SrCe$_5$P$_6$ [C2/m]; r²SCAN+rVV10; ΔE$_{hull}$ 0.0 meV atom⁻¹; cohesive energy per atom 5.40 eV/atom; density of states at the Fermi level 1.49 per eV per atom; γ$_{bare}$ 42.1 mJ/(mol K²); D$_{calc}$ 5.18 g/cm^3